Simulation summary

Formula & Space group & Case & Method & Remark & Result \\
\hline
lanthanum gallium telluride LaGaTe₂ & #11 & iodine atom occupying a tellurium lattice site, Wyck. 2e, frac. coords [0.7, 0.25, 0.42] & DD-RSH-CAM & - & (+/0) donor level above the valence band 1.37 eV; (+/0) donor level below the conduction band 0.00 eV \\
gallium phosphide GaP & - & vacant gallium site paired with a tellurium atom occupying a phosphorus lattice site & r²SCAN & - & (+/0) donor level above the valence band -0.01 eV; (0/−) acceptor level above the valence band 0.36 eV; (−/2−) double acceptor level above the valence band 0.62 eV \\
BaGe₄O₉ & #150 & aluminum atom occupying a germanium lattice site, 1a position with (x, y, z) = (0, 0, 0) & r2SCAN with HSE06 band edges & The perfect crystal gains by a distortion that a defect or a carrier set off in another calculation, so it is probably unstable at 0 K, and these numbers are for the undistorted form & (0/−) acceptor level above the valence band 1.66 eV; (0/−) acceptor level below the conduction band 3.54 eV \\
Sm₂O₂(CN₂) & #164 & vacant nitrogen site & HSE & further charges may be stable; 4f levels left out & (2−/3−) triple acceptor level above the valence band 4.92 eV; (2−/3−) triple acceptor level below the conduction band 0.13 eV \\
cadmium beryllium selenide Cd₃BeSe₄ & #215 & bromine atom occupying a selenium lattice site & HSE & - & (+/0) donor level above the valence band 2.10 eV; (+/0) donor level below the conduction band 0.02 eV \\
ordered Ga₀.₂₅Al₀.₇₅Sb & #215 & aluminum interstitial & HSE & further charges may be stable & (+/0) donor level above the valence band 1.11 eV; (+/0) donor level below the conduction band 0.01 eV \\
Cu2Al2Te3Se & C2 & N on Te's site, site 4c at 0.25 0.74 0.76 & DD-RSH-CAM & - & (0/−) acceptor level above the valence band 0.06 eV; (0/−) acceptor level below the conduction band 2.42 eV \\
lead titanium oxide PbTi₂O₆ & #12 & oxygen interstitial & HSE & - & (4+/3+) transition level above the valence band 0.07 eV; (4+/3+) transition level below the conduction band 2.16 eV; (3+/2+) triple donor level above the valence band 1.20 eV; (3+/2+) triple donor level below the conduction band 1.03 eV; (2+/+) double donor level above the valence band 1.46 eV; (2+/+) double donor level below the conduction band 0.76 eV \\
ordered Hf₀.₅Zr₀.₅O₂ & #7 & tungsten atom occupying a hafnium lattice site, alloy in an ordered configuration & r²SCAN & some electrons of W_Hf(-3) may be the host's own & (−/3−) transition level above the valence band 4.14 eV \\
CaMgGe & Pnma & As on Ge's site & HSE & further charges may be stable & (+/0) donor level above the valence band 0.28 eV; (+/0) donor level below the conduction band 0.01 eV \\
non-crystalline GeO₂ & - & cobalt atom occupying a germanium site, ⟨…⟩ over sites & HSE & this method failed its lab check; a learned potential made the glass & (+/0) donor level above the valence band 0.70 eV; (+/0) donor level below the conduction band 4.53 eV; (0/−) acceptor level above the valence band 2.50 eV; (0/−) acceptor level below the conduction band 2.72 eV; (−/2−) double acceptor level above the valence band 4.66 eV; (−/2−) double acceptor level below the conduction band 0.56 eV \\
ordered Cd₀.₂₅Zn₀.₇₅Se & #115 & selenium on the cadmium site & DD-RSH-CAM & - & (−/2−) double acceptor level above the valence band 2.10 eV; (−/2−) double acceptor level below the conduction band 0.60 eV \\